Simulation summary

With r2SCAN+rVV10, we obtain for EuLu2Te4 in P2/m an electrons per atom (filled shells, Te 5s) of 1.7, a band centre from the Fermi level (filled shells, Te 5s) of -11.43 eV, an electrons per atom (filled shells, Te 5p) of 4.5 and a band centre from the Fermi level (filled shells, Te 5p) of -3.00 eV.
With r2SCAN+rVV10, we obtain for La2H2ICl3 in P3m1 an electrons per atom (filled shells, La 5d) of 1.8, an electrons per atom (filled shells, La 4f) of 0.2, a band centre from the valence band top (filled shells, La 4f) of -1.53 eV, an electrons per atom (filled shells, H 1s) of 1.1, a band centre from the valence band top (filled shells, H 1s) of -1.59 eV and an electrons per atom (filled shells, I 5p) of 5.2.
Calculations on Pd4Ca2Ge3 in Cmce with r²SCAN yield an electrons per atom (filled shells, Pd 4d) of 9.4, a band centre from the Fermi level (filled shells, Pd 4d) of -3.51 eV, an electrons per atom (filled shells, Ge 4s) of 1.5, a band centre from the Fermi level (filled shells, Ge 4s) of -8.85 eV, an electrons per atom (filled shells, Ge 4p) of 3.1 and a band centre from the Fermi level (filled shells, Ge 4p) of -3.40 eV.
Calculations on Al2IrNiMn4 in P-4m2 with r²SCAN yield an electrons per atom (filled shells, Mn 3d) of 5.6, a band centre from the Fermi level (filled shells, Mn 3d) of -3.19 eV, an electrons per atom (filled shells, Ni 3d) of 8.9, a band centre from the Fermi level (filled shells, Ni 3d) of -2.09 eV, an electrons per atom (filled shells, Ir 5d) of 8.2 and a band centre from the Fermi level (filled shells, Ir 5d) of -3.42 eV.
Calculations on Rb3Np3ZrSe8 in R-3m with r2SCAN+rVV10 yield an electrons per atom (filled shells, Se 4p) of 4.7 and a band centre from the valence band top (filled shells, Se 4p) of -2.89 eV.
With r²SCAN, we obtain for Ga2AuTi in Cmcm an electrons per atom (filled shells, Ti 3d) of 3.0, a band centre from the Fermi level (filled shells, Ti 3d) of -1.79 eV, an electrons per atom (filled shells, Au 5d) of 9.5, a band centre from the Fermi level (filled shells, Au 5d) of -5.46 eV, an electrons per atom (filled shells, Ga 4s) of 1.2 and a band centre from the Fermi level (filled shells, Ga 4s) of -7.11 eV.
With r²SCAN, we obtain for Cd2TlRb2F7 in I4/mmm an electrons per atom (filled shells, Cd 4d) of 9.9, a band centre from the valence band top (filled shells, Cd 4d) of -5.10 eV, an electrons per atom (filled shells, F 2p) of 5.8 and a band centre from the valence band top (filled shells, F 2p) of -1.83 eV.
Calculations on NpAc2LaO8 in P2/m with r²SCAN yield an electrons per atom (filled shells, La 5d) of 1.1, a band centre from the valence band top (filled shells, La 5d) of -1.94 eV, an electrons per atom (filled shells, La 4f) of 0.2, a band centre from the valence band top (filled shells, La 4f) of -0.88 eV, an electrons per atom (filled shells, Ac 6d) of 1.1 and a band centre from the valence band top (filled shells, Ac 6d) of -2.37 eV.
Calculations on PbTcO4I in C2/m with r2SCAN+rVV10 yield an electrons per atom (filled shells, O 2p) of 4.7, a band centre from the valence band top (filled shells, O 2p) of -4.07 eV, an electrons per atom (filled shells, I 5p) of 5.3 and a band centre from the valence band top (filled shells, I 5p) of -1.23 eV.
Calculations on Hf(HPO4)2·H2O in P21/c with r2SCAN+rVV10 yield an electrons per atom (filled shells, O 2p) of 5.0 and a band centre from the valence band top (filled shells, O 2p) of -2.74 eV.
Calculations on AgAu14Bi in P4/mmm with r²SCAN yield an electrons per atom (filled shells, Bi 6p) of 3.3 and a band centre from the Fermi level (filled shells, Bi 6p) of -4.36 eV.
Calculations on CaRh6Se8 in R-3 with r²SCAN yield an electrons per atom (filled shells, Rh 4d) of 8.1, a band centre from the Fermi level (filled shells, Rh 4d) of -2.75 eV, an electrons per atom (filled shells, Se 4p) of 4.4 and a band centre from the Fermi level (filled shells, Se 4p) of -4.17 eV.